| compound | space group | system | functional | H vacancy migration barrier [eV] |
|---|---|---|---|---|
| tetragonal K3MgH5 | P4/mmm | ion: H, by: vacancy, directions: 1 | r2SCAN (on a learned potential's structures, which DFT didn't relax again where its forces were small, with any size correction from that potential's own relaxations) | 0.23 |